With DFT (r2SCAN), we obtain for Ga2 In1 Mg2 (P4/mbm) a magnitude of the In quadrupole coupling constant of 86.5 MHz, a highest ν_NQR(In) of 14.4 MHz, an electric field gradient V_zz at Ga of -3.96 ×10²¹ V/m², an EFG asymmetry parameter η at the Ga site of 0.39, a magnitude of the Ga quadrupole coupling constant of 16.4 MHz and a highest ν_NQR(Ga) of 8.39 MHz.
Calculations on electrons in full-Heusler Fe2NbAl (Fm-3m) with r2SCAN+SOC (remark: The undoped crystal's own electrons and holes change the coefficient by 10 μV/K or more up to 10¹⁹ per cm³ at 600 K and up to 10²⁰ at 900 K, and the second set's often at heavier doping and lower temperature too. Those values, of which some even have their sign reversed, hang on the gap, and on giving electrons and holes the same relaxation time) yield a thermopower at 600 K for a doping level of 1e+18 cm⁻³ of -266 μV K⁻¹, a thermopower at 600 K for a doping level of 1e+19 cm⁻³ of -547 μV K⁻¹, a thermopower at 600 K for a doping level of 1e+20 cm⁻³ of -371 μV K⁻¹ and a thermopower at 600 K for a doping level of 1e+21 cm⁻³ of -208 μV K⁻¹.
With hybrid DFT (HSE06), we obtain for Ti2 Zn1 Zr3 (P4/mmm) a lowest zone-center optical phonon frequency (negative if imaginary) of 88.44 cm-1.
Calculations on Ca1 Cu1 O2 (I4_1/amd) with r2SCAN+U yield a net spin moment of 0.00 μB/atom.
With PBEsol+DMFT, we obtain for AgScMnCl6 (P312) a highest long-lived on-site d-electron moment in the paramagnetic (PM) phase of 4.865 μB and a max. instantaneous d moment of 4.879 μB.
Calculations on damiaoite (PtIn2) with hybrid DFT (HSE06) yield a DOS within ~0.4 eV of E_F of 0.328 states/eV per atom, a Voigt–Reuss–Hill shear modulus of 32.36 GPa, a Young's modulus E in the Hill approximation of 88.08 GPa, an elastic stiffness coefficient c11 of 145.0 GPa, an elastic stiffness coefficient c12 of 85.68 GPa and an elastic stiffness coefficient c44 of 34.29 GPa.
Calculations on Cl_O in columbite-type MgV2O6 (Wyckoff position 8d at (0.1, 0.4, 0.05)) with r2SCAN with HSE06 band edges (remark: further charges may be stable) yield a luminescence band width at 300 K for capture of a hole by the defect with charge 0 of 0.60 eV.
Calculations on Br2 F1 Ga1 Mn1 (P4/mmm) with r2SCAN+U yield an E_above_hull of 128 meV atom⁻¹ and a D_calc of 4.27 g/cm³.
Calculations on B1 N3 Sr3 (P4/mmm) (elements: metals) with DFT (r2SCAN) (remark: another defect is cheaper) yield a minimum anti-site pair energy of 6.47 eV.
Calculations on Fe_Si in N2 O1 Si2 (Cmc2_1) with r2SCAN with HSE06 band edges yield a number of unpaired electrons in the +1 charge state of 1, a number of unpaired electrons in the 0 charge state of 4, a number of unpaired electrons in the -1 charge state of 5 and a number of unpaired electrons in the -2 charge state of 4.
Calculations on La1 Se6 Tb2 Tl3 (C2/m) with hybrid DFT (HSE06) (remark: 4f levels left out) yield a theoretical direct band gap of 2.26 eV, a theoretical band gap including spin-orbit coupling of 1.79 eV and a theoretical SOC-corrected minimum direct gap of 2.09 eV.
With r2SCAN, on the structure from HSE06, of the electrons alone, at long wavelengths, we obtain for thortveitite (Sc2Si2O7) a refractive index from the r2SCAN meta-GGA of 1.826 and a Δn (r2SCAN) of 0.076. Measurements on it find a refractive index of 1.756 (thortveitite, single crystal, at 589 nm, least principal value).
Calculations on TiRuIrAl (F-43m) with DFT (r2SCAN) yield a frequency of the strongest IR mode of 262 cm-1, an integrated intensity of the strongest infrared absorption band of 3481 km/mol, a ΣI_IR of 4119 km/mol and a highest longitudinal-optic (LO) polar mode frequency of 347 cm-1.
With r2SCAN with HSE06 band edges, we obtain for V_Cu in wurtzstannite Cu2HgGeS4 a (0/-) charge transition level above the VBM of 0.05 eV and a (0/-) charge transition level below the CBM of 1.13 eV.
With DFT (r2SCAN), we obtain for In2 O3 (R-3) an effective mass of conduction electrons within the a–b plane of 0.21 m₀ and an electron effective mass m_e* along the c direction of 0.24 m₀. As measured, In2 O3 (Ia-3) has an electron mass of 0.3 m_e (crystalline).
Calculations on Al1 Fe2 Pa1 (Fm-3m) with DFT (r2SCAN) yield a formation energy per atom of -0.04 eV atom⁻¹.